Simulation summary

[r2SCAN] LiAlH₄ [Pnc2, no. 30]: average H₂ desorption energy for complete release = 0.49 eV per molecule, theoretical weight loss on complete H₂ release = 10.62 %